Simulation summary

We ran DFT (r2SCAN) on Be2CdHgSe4 in I-4 and found that its lowest optical-branch frequency at the BZ center (negative for an imaginary mode) is 47.32 cm⁻¹.
We ran DFT (r2SCAN) on PbCd3S4 in Cm (+3% biaxial strain in the (100) plane, other dimensions held) and found that its lowest optical-branch frequency at the BZ center (negative for an imaginary mode) is 33.26 cm⁻¹.
We ran DFT-PBEsol on SrCa2Te3 in P-3m1 and found that its lowest optical-branch frequency at the BZ center (negative for an imaginary mode) is 69.05 cm⁻¹, its relative permittivity εr (electronic contribution, averaged over directions) is 6.725, its isotropically averaged refractive index n(λ → ∞) is 2.593 and its signed birefringence (nε − nω) is 0.004.
When BeZn3S3Se in R3m is calculated with DFT-PBEsol, the lowest optical-branch frequency at the BZ center (negative for an imaginary mode) is 85.08 cm⁻¹, the relative permittivity εr (electronic contribution, averaged over directions) is 6.183, the κL,c(300 K) is 17.50 W/(m·K), the isotropically averaged refractive index n(λ → ∞) is 2.486 and the signed birefringence (nε − nω) is 0.005.
When Y3ZnIn2Al3 in P-62m is calculated with SevenNet-l3i5 (machine-learned potential), the lowest optical-branch frequency at the BZ center (negative for an imaginary mode) is 65.98 cm⁻¹.
When RbMgH2F in P4/mmm is calculated with hybrid DFT (HSE06), the lowest optical-branch frequency at the BZ center (negative for an imaginary mode) is 157.5 cm⁻¹.
We ran rigid-ion Morse (force field) on titanium orthosilicate (TiSiO4) in F-43m and found that its lowest optical-branch frequency at the BZ center (negative for an imaginary mode) is 80.54 cm⁻¹.
We ran DFT-PBEsol on Cu3Au-type MnNi3 (uniaxial strain ∥ [110]: -1%) and found that its lowest optical-branch frequency at the BZ center (negative for an imaginary mode) is 222.1 cm⁻¹.
When MgLaNi2P2 in P-3m1 is calculated with hybrid DFT (HSE06), the lowest optical-branch frequency at the BZ center (negative for an imaginary mode) is 117.5 cm⁻¹.
We ran DFT-PBEsol on Pb2HfSnO6 in Imm2 (at the lattice parameters of Pb2HfTiO6) and found that its lowest optical-branch frequency at the BZ center (negative for an imaginary mode) is -68.59 cm⁻¹, its relative permittivity εr (electronic contribution, averaged over directions) is 5.958 and its isotropically averaged refractive index n(λ → ∞) is 2.441.
When As2SnSe5 in P1 is calculated with rVV10, the lowest optical-branch frequency at the BZ center (negative for an imaginary mode) is 42.61 cm⁻¹.
When HgZn4Te5 in R3m (at 1.5 GPa) is calculated with DFT (r2SCAN), the lowest optical-branch frequency at the BZ center (negative for an imaginary mode) is 19.47 cm⁻¹.